Simulation summary

compound	space group	method	result
orthorhombic Ag2FeS4Sn	Fmm2, orthorhombic	PET-OMat-S (machine-learned potential)	volume of the conventional unit cell 739.9 Å³; number of formula units Z 4
tetragonal AsCuEu	I4_1md, tetragonal	DFT (PBEsol)	volume of the conventional unit cell 241.1 Å³; number of formula units Z 4
Pd3Tl7	P63mc	r2SCAN meta-GGA	volume of the conventional unit cell (20 atoms) 477.0 Å³
rhombohedral RbS2Y	R-3m, rhombohedral	DFT (PBEsol)	volume of the conventional unit cell (hexagonal axes, Z = 3) 317.1 Å³
orthorhombic Ba2GeSi	Amm2, orthorhombic	MS2	volume of the conventional unit cell 256.7 Å³; number of atoms in the cell 8
tetragonal CoIrNb6	I4/mmm, tetragonal	DFT (PBEsol)	volume of the conventional unit cell (Z = 2) 259.2 Å³
rhombohedral Cr3V5	R32, rhombohedral	SevenNet-0 (machine-learned potential)	volume of the conventional unit cell (hexagonal axes) 306.0 Å³; number of formula units Z 3
orthorhombic Li2Mg3O6Zr	Fddd, orthorhombic	HSE06 hybrid DFT	volume of the conventional unit cell 928.3 Å³; number of formula units Z 8; volume per atom 9.670 Å³
trigonal In2K2La5Te6	P-3m1, trigonal	DFT (PBEsol)	volume of the conventional unit cell 516.5 Å³; number of formula units Z 1
monoclinic Mg2Se3Sn2Te	Cm, monoclinic	r2SCAN meta-GGA	volume of the conventional unit cell (16 atoms) 413.3 Å³; volume per atom 25.83 Å³
rhombohedral Cu2GaOsSc4	R-3m, rhombohedral	r2SCAN meta-GGA	volume of the conventional unit cell (hexagonal axes) 414.7 Å³; number of atoms in the cell 24
tetragonal Al5Ru2Ta	I4/mmm, tetragonal	r2SCAN+rVV10	volume of the conventional unit cell (16 atoms) 235.6 Å³; volume per atom 14.73 Å³
tetragonal BiInPd2Ti2	I-42d, tetragonal	r2SCAN meta-GGA	volume of the conventional unit cell (Z = 4) 488.4 Å³; volume per atom 20.35 Å³
Zr4TiNb3Ge4	I-42m	r2SCAN meta-GGA	volume of the conventional unit cell (Z = 2) 444.8 Å³; volume per atom 18.53 Å³
Cs2NaInBr2Cl4	I4/mmm	r2SCAN meta-GGA	volume of the conventional unit cell 627.7 Å³; number of atoms in the cell 20
hexagonal AgMgN	P6_3/mmc, hexagonal	DFT (PBEsol)	volume of the conventional unit cell 83.46 Å³; number of atoms in the cell 6; volume per atom 13.91 Å³